{"formula": "MnF2", "sg": "Pbcn", "xc": "r2SCAN+U", "net moment per formula unit [μB]": 0.00}
{"formula": "lead ferrotantalate (Pb2FeTaO6)", "sg": "No. 225", "xc": "PBEsol", "remark": "doubtful: the run may have ended in a false, metastable or unconverged electronic or spin state; another spin order may be lower", "net moment per formula unit [μB]": 1.0}
{"formula": "La2BaS2F4", "sg": "No. 139", "xc": "r2SCAN", "net moment per formula unit [μB]": 0.00}
{"formula": "PtGeS", "sg": "No. 29", "xc": "r2SCAN", "net moment per formula unit [μB]": 0.00}
{"formula": "Ir2YO6", "sg": "No. 162", "xc": "r2SCAN", "net moment per formula unit [μB]": 0.00}
{"formula": "BeOs3W2", "sg": "No. 194", "xc": "r2SCAN", "net moment per formula unit [μB]": 0.00}
{"formula": "manganic chloride (MnCl3)", "sg": "No. 146", "xc": "r2SCAN+rVV10", "remark": "other calculations of this phase find no net moment", "net moment per formula unit [μB]": 1.0}
{"formula": "CoCu3", "sg": "Fm-3m", "xc": "r2SCAN", "remark": "another spin order may be lower", "net moment per formula unit [μB]": 1.92}